Crystal; Symmetry; Functional; Remark; Ratio of bulk modulus to shear modulus; Longitudinal wave velocity [km/s]; Transverse sound velocity [km/s]; Average sound velocity [km/s]; Debye temperature θD [K]; Glass limit of κ_lat [W/m-K]
Ba8MgIn2; C2/m; r²SCAN; metallic, and in good metals electrons carry most of the heat; 1.58; 2.34; 1.37; 1.52; 124; 0.21
Mg3Mn2Al18; Fd-3m; r²SCAN; metallic, and in good metals electrons carry most of the heat; 1.70; 7.01; 4.03; 4.47; 526; 1.3
La2PtGa3; Pmm2; r²SCAN; metallic, and in good metals electrons carry most of the heat; 2.68; 3.82; 1.91; 2.14; 222; 0.52
MnAs2; Pnnm; r²SCAN; metallic, and in good metals electrons carry most of the heat; 1.48; 4.71; 2.81; 3.11; 350; 0.82